Within r2SCAN, Ac3CrN5 [I4/mcm, #140] is found to have an electron density of states mass of 1.9 m_e, an effective density of conduction states at 300 K of 6.6e+19 per cm³, a distance to the next conduction band of 0.37 eV, a hole mass of 0.82 m_e, a hole density of states mass of 3.2 m_e and an effective density of valence states at 300 K of 1.4e+20 per cm³. Within r2SCAN, Pd2Cu3 [P4/mmm, #123] is found to have a mean Bader basin volume (Pd) of 15.6 Å³ and a mean Bader basin volume (Cu) of 11.1 Å³. Within r2SCAN, the (110) surface of Tm2NiSn6 [Cmmm] (ending in Sn over Tm) is found to have a surface energy of 0.94 J/m2. Within r2SCAN, Ca3Cu2Al4 [C2/m, #12] is found to have a shear modulus of 23.6 GPa, a Young's modulus of 61.6 GPa, a Poisson ratio of 0.31, a density of 3.00 g/cm³, a hydrostatic bulk modulus of 50.5 GPa and a universal anisotropy index of 2.1. Within r2SCAN, CaGa2S4 [Cccm] is found to have a distance to the next valence band of 0.00 eV. Within r2SCAN+rVV10, TlCeAuSe3 [Cmcm, #63] is found to have an electrons per atom (filled shells, Au 5d) of 9.5, a band centre from the valence band top (filled shells, Au 5d) of -3.87 eV, an electrons per atom (filled shells, Se 4p) of 4.4 and a band centre from the valence band top (filled shells, Se 4p) of -2.39 eV. A Sn-on-Mg antisite defect (Sn_Mg) in Cu2MgSnTe4 [I-4, #82] (at the allowed chemical potentials that minimize its formation energy) was studied in r2SCAN+rVV10 with HSE06 band edges (remark: further charges may be stable), where its formation energy with Fermi level in mid gap equals 0.77 eV. W4Mo [I4/m, #87] was studied in r2SCAN, where its volume equals 15.8 Å³/atom. Within GAM, SrPdAg [Imma, #74] is found to have a volume of 24.5 Å³/atom. Within r2SCAN, B2 HoMg is found to have a mean Bader charge (Ho) of 0.70 e and a mean Bader charge (Mg) of -0.70 e. MnVSbO6 [Pbcn] was studied in Boltzmann equation in r2SCAN+U, where its share of the lattice thermal conductivity that is tunnelling between modes at 300 K by the Boltzmann equation in r2SCAN+U equals 7.00 % and its mean width of the phonons, as a share of their frequency, in r2SCAN+U at 300 K equals 1.3 %. AlCrW2O8 [P2/c, #13] was studied in r2SCAN+U, where its elastic constant (C44) equals 126 GPa, its elastic constant (C55) equals 127 GPa, its elastic constant (C66) equals 101 GPa, its elastic constant (C15) equals 9.9 GPa, its elastic constant (C25) equals -23.3 GPa and its elastic constant (C35) equals -23.0 GPa. CuU2Si2O10(OH)2·6H2O [P-1, #2] was studied in r2SCAN, where its energy above hull equals 7 meV/atom, its cohesive energy equals 4.74 eV/atom, its density equals 3.88 g/cm³ and its formation energy with spin-orbit coupling equals -1.826 eV/atom. Experimentally, it has a density of 3.83 g/cm³ (cuprosklodowskite). Within r2SCAN, the (131) surface plane of TiGeSi [Cmcm, #63] is found to have a surface energy of 1.42 J/m2. Within r2SCAN+D4, Rb2CuCl4 [Cmce] is found to have an elastic constant C33 of 31.6 GPa, an elastic constant C44 of 14.5 GPa and an elastic constant C66 of 5.0 GPa. Sb3S2 [R-3m, #166] was studied in MGGAC, where its density of states within about 0.2 eV of the Fermi level equals 0.501 states/eV per atom. LaMg4Cu [P-62m, #189] was studied in r2SCAN, where its absorption of a small sphere in water (400 to 700 nm) equals 22 μm²/μm³ and its absorption of a small sphere in water (700 to 1350 nm) equals 4.5 μm²/μm³. Within r2SCAN+U, Na2Ni(AsO4)(CO3) [P21/m, #11] is found to have an energy above hull of 40 meV/atom and a density of 3.30 g/cm³. Se vacancy in CdZnSe2 [R3m] (site 3a at 0 0 0.62) was studied in r2SCAN+rVV10 with HSE06 band edges, where its zero phonon line (electron capture at charge +2) equals 0.87 eV and its classical barrier to nonradiative capture (electron capture at charge +2) equals 0.00 eV. Within r2SCAN, FeCo3 [P2/m, #10] is found to have a log moment slope with log volume of 0.41 and a hydrostatic bulk modulus of 202 GPa. Within PET-MAD-S 1.6 (machine-learned potential), AgIn2AsTe2 [I-4m2] is found to have a lowest optical phonon at the zone centre (negative if imaginary) of 30.87 cm⁻¹. CsRb2NbSe3Te [Cm, #8] (+3% strain applied along the [010] axis) was studied in AM05, where its energy relative to the unstrained cell equals 1.170 meV/atom and its uniaxial stress, positive in tension equals 0.305 GPa. Within derived from HSE06, and from the study of doping limits (r2SCAN, against HSE06's band edges), ilmenite-type CuVO3 [R-3] is found to have a span between the two doping limits of 0.95 eV. Ca2ScAlS5 [Cmc21] (at 300 K) was studied in r2SCAN, where its cubic forces at classical thermal displacements percent of harmonic equals 19, its four phonon percent of heat carrying phonons scattering equals 13 and its tunnelling percent of conductivity equals 14. Pt2Te3Se [C2/m, #12] was studied in r2SCAN+rVV10, where its mean Bader charge (Pt) equals -0.31 e, its mean Bader charge (Te) equals 0.28 e and its mean Bader charge (Se) equals -0.21 e. Within r2SCAN+rVV10, C4H5N3Se5 [P-1, #2] (remark: doubtful: it includes the strain energy of another functional's geometry) is found to have a formation energy of 0.17 eV/atom. GdNi7O12 [Im-3, #204] was studied in r2SCAN+U, where its plasma frequency equals 2.58 eV, its rms Fermi velocity equals 3.88 ×10⁵ m/s, its resistivity times mean free path equals 31.4 ×10⁻¹⁶ Ω m² and its spin polarisation of current equals 100 %. SrBe2Si2O7 [Pmn21] was studied in r2SCAN, where its volume equals 10.7 Å³/atom. A neutral Au vacancy defect (Vac_Au) (next to 6 Ag and 6 Au) in Au2Ag [I41/amd, #141] (24 atoms/cell) was studied in PBEsol, where its density of states within about 0.4 eV of the Fermi level equals 0.321 states/eV per atom. Within r2SCAN, the (001) surface plane of PrNi2Ge2 [I4/mmm, #139] (terminated by half a plane of Pr over Ge) is found to have a tensile surface stress averaged over directions of 1.2 N/m. Within HSE06, C incorporated on the O site (C_O) in non-crystalline Te–O (33.3 at.% Te and 66.7 at.% O) (mean across sites) (remark: this method failed its lab check; a learned potential made the glass; the carrier often lies away from the defect) is found to have a transition level above valence band (-1/-2) of 2.03 eV and a transition level below conduction band (-1/-2) of 1.90 eV. Mg5Ir2 [P63/mmc, #194] was studied in r2SCAN, where its reflectance (450 nm) equals 53 %, its reflectance (550 nm) equals 53 %, its reflectance (633 nm) equals 57 % and its reflectance (650 nm) equals 58 %.